First-principles data

Compound, Space group, Method, Entropy S at T = 298.15 K [J/(mol K)]
HfAu2, I4/mmm, PET-OMAD-S (machine-learned potential), 134.07